Compound	Symmetry	Functional	Result
Tl2SnF2Cl4	C2/m	r2SCAN+rVV10	cell volume V 434.9 Å³; number of formula units Z 2
Ti5SSe8Te	#156	r2SCAN+D3(BJ)	unit cell volume 330.5 Å³; number of atoms in the cell 15
barium lanthanum nickel oxide (BaLaNiO4)	#107	r2SCAN meta-GGA	volume of the unit cell (Z = 2) 192.0 Å³
Ni3Pd3Sn2 intermetallic	#11	DFT (PBEsol)	unit cell volume 227.0 Å³; number of atoms in the cell 16; volume per atom 14.19 Å³
Sr2AgAl intermetallic	#11	DFT (PBEsol)	unit cell volume 252.4 Å³; number of formula units Z 2
ThFeNi2Pt2 intermetallic	#8	r2SCAN meta-GGA	unit cell volume (Z = 2) 192.2 Å³; volume per atom 16.02 Å³
SrNi2B2O6	#140	PBE+U	unit cell volume (44 atoms) 557.9 Å³; volume per atom 12.68 Å³
CdB2SiO6	#148	DFT (PBEsol)	unit cell volume (hexagonal axes, 30 atoms) 273.6 Å³
CsCl-type BaTe	-	PET-OMAD-S (machine-learned potential)	cell volume (Z = 1) 72.85 Å³
Zr2InAl intermetallic	#123	PET-MAD-S 1.6 (machine-learned potential)	unit-cell volume 82.27 Å³; number of formula units Z 1; volume per atom 20.57 Å³
cesium lithium chromium oxide (CsLiCrO4)	#216	DFT (PBE)	unit-cell volume (Z = 4) 557.0 Å³
TlAgHgTeSe	Cmc21	r2SCAN+rVV10	unit cell volume (Z = 4) 586.0 Å³
Ti3Cu4SiGe	#189	PET-OMAD-S (machine-learned potential)	cell volume 243.5 Å³; number of formula units Z 2; volume per atom 13.53 Å³
LaPtAu2 intermetallic	#15	r2SCAN meta-GGA	volume of the unit cell 346.4 Å³; number of formula units Z 4
calcium copper sulfide (CaCu2S2)	#164	DFT (PBEsol)	unit cell volume (5 atoms) 82.56 Å³
gallium osmium oxide (GaOsO4)	#109	r2SCAN meta-GGA	volume of the unit cell 251.0 Å³; number of atoms in the cell 24
ThMn2GeSi	I4mm	r2SCAN meta-GGA	unit cell volume (10 atoms) 182.4 Å³; volume per atom 18.24 Å³
K2Mn2Si2O7	P-31m	PBE+U	unit cell volume 163.5 Å³; number of atoms in the cell 13
claudetite (As2O3)	P21/c	r2SCAN meta-GGA	unit cell volume (20 atoms) 326.0 Å³
cesium cadmium telluride (Cs2CdTe2)	#72	DFT (PBEsol)	volume of the unit cell 882.7 Å³; number of formula units Z 4; volume per atom 44.14 Å³
RbCr5S8	C2/m	PET-OMat-S (machine-learned potential)	unit cell volume (Z = 2) 537.0 Å³; volume per atom 19.18 Å³
C30H32N4O2S2	P-1	r2SCAN+rVV10	volume of the conventional unit cell 646.1 Å³; number of atoms in the cell 70
Ti3VC3N	#38	AM05	cell volume (Z = 2) 150.9 Å³
triclinic BiTaO4	-	HSE06 hybrid DFT	unit cell volume 328.3 Å³; number of atoms in the cell 24